formula & space group & case & lab value & theory & remark & result \\
\hline
intermetallic Rh₅CuIn₄ & P4/mmm & - & - & DFT-r2SCAN & - & reflectivity (450 nm) 50 %; reflectivity (550 nm) 51 %; reflectivity (633 nm) 54 %; reflectivity (650 nm) 54 % \\
InGeSbO₆ & P4₂nm & at 300 K & - & DFT-r2SCAN & - & median free path of the heat carriers 62 nm; v_median of heat-carrying phonons 3.7 km/s; median relaxation time of heat-carrying phonons 15 ps \\
strontium palladium germanide SrPdGe & P2₁3 & - & - & DFT-r2SCAN & - & imaginary part of the interband dielectric function at 3 eV 9.9; imaginary part of the interband dielectric function at 5 eV 5.2 \\
film of SiO₂(100) [P4₁2₁2] on CaO(100), coincidence cell 2 & - & - & - & r²SCAN+rVV10 & - & minimum interfacial distance 1.64 angstrom \\
potassium ruthenium oxide KRuO₃ & Pm3̄m & - & - & DFT-HSE06 & - & Poisson's ratio from the Hill-averaged bulk and shear moduli 0.300; aggregate compressional wave velocity VP 7.710 km/s; S-wave velocity of the polycrystalline material 4.119 km/s; Debye characteristic temperature from elastic data 609.0 K \\
Sr₂Sc₂B₄O₁₁ & P1̄ & - & - & DFT-HSE06 & - & calculated Eg^dir 6.50 eV \\
lanthanum nickel silicide LaNi₄Si & Cmmm & neutral point defect V_La, 36-atom cell & - & MS0 & - & N(E) within ~0.4 eV of EF 0.626 states/eV per atom \\
calcium platinum germanide Ca₂Pt₃Ge₄ & Cmce & - & - & DFT-r2SCAN & - & width of the hyperbolic region 0.00 eV; interband ε2 averaged over 800–2500 nm 45 \\
BaZnCO₃F₂ & P6₃/m & self-localized hole & - & DFT-r2SCAN & - & trapping energy 1.04 eV; Et − Ev 2.22 eV; energy cost of the lattice distortion 1.18 eV; migration barrier 0.22 eV \\
film of NbAs(001) on ZrMo₂(100) & - & - & - & r²SCAN+rVV10 & - & minimum interfacial distance 2.50 angstrom \\
K₃TmP₂O₈ & P2₁/m & - & - & DFT-r2SCAN & - & mass density 4.15 g/cm³; energy relative to competing phases -38 meV atom⁻¹ \\
strontium niobium oxide SrNb₂O₆ & C2/m & - & SrNb2O6 (P21/c): density 5.174 g/cm³ (from XRD lattice parameters) & DFT-r2SCAN & - & shear modulus μ 47.3 GPa; elastic modulus 122 GPa; Poisson's ratio σ 0.29; mass density 4.63 g/cm³; modulus of hydrostatic compression 93.1 GPa; Ranganathan–Ostoja-Starzewski anisotropy index 1.1 \\
BiScO4 & P2/c & - & - & DFT-HSE06 & - & calculated bandgap energy 2.58 eV \\
intermetallic Ti₂IrAu₂ & I4/mmm & - & - & DFT-r2SCAN & - & calculated bandgap energy 0.00 eV \\
Rb4SiTe4 & P42/nmc & - & - & r²SCAN+rVV10 & - & me* 0.95 m_0 \\
Sn₂SeS₃ & Cm & - & - & r²SCAN + spin-orbit coupling & The undoped crystal's own electrons and holes change the coefficient by 10 μV/K or more up to 10¹⁸ per cm³ at 900 K, and the second set's often at heavier doping and lower temperature too. Those values hang on the gap, and on giving electrons and holes the same relaxation time. r2SCAN usually makes a gap too narrow. HSE06 gives these bands a gap of 1.79 eV & Seebeck coefficient S of the undoped material at 900 K -454 uV/K \\
Ni5Sb4O15 & P21 & - & - & DFT-HSE06 & - & calculated Eg^dir 2.31 eV; mass density 5.81 g/cm³; energy relative to competing phases 101 meV atom⁻¹ \\
NiSbO₂Cl & P2₁/m & - & - & r²SCAN+U+rVV10 & - & closest Sb–O contact distance 2.02 angstrom; closest Ni–O contact distance 2.03 angstrom; closest Ni–Cl contact distance 2.30 angstrom \\
diamond cubic Si & Fd-3m & Pt on Si's site next to a vacancy of Si & - & DFT-HSE06 & - & association energy (Pt_Si (q = -1) + V_Si (q = -1) ⇌ (Pt_Si–V_Si) (q = -2), > 0 is attractive) 4.13 eV \\
thallium copper fluoride Tl₃CuF₆ & I4/mmm & - & - & r²SCAN+U & - & mean Bader charge on thallium atoms 1.05 e; mean Bader charge on copper atoms 1.41 e; mean Bader charge on fluorine atoms -0.76 e \\
lithium rhenium oxide Li₅ReO₆ & C2/m & - & - & DFT-r2SCAN & - & Froehlich coupling parameter of the electron polaron 3.43; e⁻ polaron binding energy 290 meV; effective mass of the electron polaron 3.9 m_0; average LO phonon energy 81 meV \\
film of Ta₂Si(101) on Bi₂O₂S(110) & - & - & - & r²SCAN+rVV10 & - & minimum interfacial distance 1.76 angstrom \\
Fm-3m Cu(100) on F-43m ZnSe(100) & - & - & - & r²SCAN+rVV10 & this method failed a lab check: work of separation & work of separation W_sep 1.63 J/m^2 \\
rhombohedral AlLaO₃ & - & point defect V_La & - & r²SCAN with HSE06 band edges & - & PL FWHM (300 K, electron capture, initial charge -2) 0.68 eV \\